| Compound | Space group | Theory | Remark | Enthalpy of mixing ΔH_mix from the Pm-3m end members LuRu and TiRu [meV per atom] |
|---|---|---|---|---|
| cubic LuTiRu₂ | #225 | vdW-DF | doubtful: it includes the strain energy of another functional's geometry | 66.01 |